Simulation summary

r2SCAN run on YScH3 (Fd-3m) finished: magnetic moment per atom = 0.00 Bohr magnetons per atom
r2SCAN run on Mo4PdP5 (#194) finished: magnetic moment per atom = 0.00 Bohr magnetons per atom
r2SCAN+rVV10 run on Lu2HgTe4 (#10) finished: magnetic moment per atom = 0.00 Bohr magnetons per atom
LDA run on TlAlF4 (#15) finished: magnetic moment per atom = 0.00 Bohr magnetons per atom
r2SCAN run on MgVO3 (Pnma) finished: magnetic moment per atom = 0.20 Bohr magnetons per atom
r2SCAN run on ordered Ta0.5Nb0.5C (#166) finished: magnetic moment per atom = 0.00 Bohr magnetons per atom
r2SCAN run on Ti3B6H (R3) finished: magnetic moment per atom = 0.00 Bohr magnetons per atom
r2SCAN+rVV10 run on AgSbO3 (#227) finished: magnetic moment per atom = 0.00 Bohr magnetons per atom
r2SCAN run on CaPdF4 (I4/mcm) finished: magnetic moment per atom = 0.00 Bohr magnetons per atom
r2SCAN run on MoMn (#221) finished: magnetic moment per atom = 0.71 Bohr magnetons per atom
r2SCAN run on NbP3O10 (P21) finished: magnetic moment per atom = 0.00 Bohr magnetons per atom
r2SCAN+rVV10 run on Hg2Zn2(SO4)3 (Cmcm) finished: magnetic moment per atom = 0.00 Bohr magnetons per atom